{"formula": "La₄RhPtTe₂", "sg": "P2/m, #10", "xc": "r²SCAN+rVV10", "remark": "metallic, and in good metals electrons carry most of the heat", "bulk over shear modulus": 2.65, "longitudinal sound speed [km/s]": 3.58, "transverse sound speed [km/s]": 1.79, "mean sound speed [km/s]": 2.01, "Debye temperature [K]": 192, "minimum lattice thermal conductivity [W/(m K)]": 0.41}
{"formula": "PbTe₃", "sg": "Im-3m, #229", "xc": "r²SCAN+rVV10", "states at the Fermi level [per eV per atom]": 0.36}
{"formula": "Ga₅As₃S₃", "sg": "Pna2₁, #33", "case": "As-site Ge (Ge_As)", "xc": "r²SCAN+rVV10, against HSE06's band edges", "dopant acceptor level above the valence-band top [eV]": 0.45, "defect's deepest level, from the nearer band edge [eV]": 0.45}
{"formula": "BiTeS", "sg": "C2/m, #12", "case": "negative charge carriers (e⁻)", "xc": "HSE06 with spin–orbit coupling", "highest power factor over relaxation time (with a coefficient of at least 100 microvolt per K, 300 K) [×10¹⁰ W/(m K² s)]": 31}
{"formula": "Na₂TlAsCl₆", "sg": "R3, #146", "xc": "r²SCAN with spin–orbit coupling", "valence spin splitting [meV]": 0.00, "valence spin splitting coefficient α [eV Å]": 0.06, "conduction spin splitting [meV]": 110, "conduction spin splitting coefficient α [eV Å]": 0.54}
{"formula": "SrMnIrO₆", "sg": "P312, #149", "case": "at 300 K", "xc": "r²SCAN+U", "frequency below which heat is carried in 100 nm grains (50%) [cm-1]": 77, "frequency below which heat is carried in 100 nm grains (90%) [cm-1]": 204}
{"formula": "MgCrF₅", "sg": "P2₁/c, #14", "xc": "r²SCAN+U", "bulk modulus [GPa]": 55}
{"formula": "VCoNi2", "sg": "Amm2", "xc": "r²SCAN", "mean Bader charge (V) [e]": 1.14, "mean Bader charge (Co) [e]": -0.29, "mean Bader charge (Ni) [e]": -0.43}
{"formula": "SnHgBe2Te4", "sg": "P3m1", "xc": "GGA-PBEsol", "formation energy [eV/atom]": -0.13}
{"formula": "NaCoCrF₆", "sg": "P-31c, #163", "xc": "r²SCAN+U", "nearest neighbours (Cr–F) [Å]": 1.92, "nearest neighbours (Co–F) [Å]": 2.05, "nearest neighbours (Na–F) [Å]": 2.31}
{"formula": "Ba₅Sb₄", "sg": "Cmce, #64", "case": "(001) surface plane, terminated by 2 Ba, with Sb beneath, from the bulk band edges", "xc": "HSE", "surface ionization energy [eV]": 2.40}
{"formula": "CsLiSnO₃", "sg": "P2₁/m, #11", "xc": "r²SCAN", "electron density of states mass [m_e]": 0.43, "effective density of conduction states at 300 K [per cm³]": 7e+18, "distance to the next conduction band [eV]": 1.61, "hole mass [m_e]": 3.8, "hole density of states mass [m_e]": 8.5, "effective density of valence states at 300 K [per cm³]": 6.2e+20}
{"formula": "PtPd₂Li", "sg": "P4/mmm, #123", "xc": "r²SCAN+rVV10", "formation energy [eV/atom]": -0.30}
{"formula": "La₃Pt₈Cu", "sg": "R3m, #160", "xc": "r²SCAN", "states at the Fermi level per eV per atom of its element (La 5d)": 0.45, "states at the Fermi level per eV per atom of its element (La 4f)": 0.060, "states at the Fermi level per eV per atom of its element (Pt 5d)": 0.41, "states at the Fermi level per eV per atom of its element (Cu 3d)": 0.078}
{"formula": "LaRhSn₂", "sg": "Cmcm, #63", "xc": "r²SCAN", "states at Fermi level with spin-orbit coupling [per eV per atom]": 0.45}
{"formula": "AgFeS₂", "sg": "I-4, #82", "xc": "GW (G0W0@HSE06)", "calculated smallest direct gap [eV]": 2.590}